FeCo₄Ir in P6̄m2; r²SCAN (remark: the magnetic order is undecided); maximum on-site magnetic moment: 2.94 Bohr magnetons; saturation magnetic polarisation Js: 0.00 T; magnitude of the spin polarization at the Fermi level: 0.00 %; energy of the lowest non-ferromagnetic order relative to the ferromagnetic state: -2 meV per magnetic atom
NiAlAsSe in Pca2₁; r2SCAN+rVV10; maximum on-site magnetic moment: 0.51 Bohr magnetons; saturation magnetic polarisation Js: 0.00 T; magnitude of the spin polarization at the Fermi level: 0.00 %; energy of the lowest non-ferromagnetic order relative to the ferromagnetic state: -14 meV per magnetic atom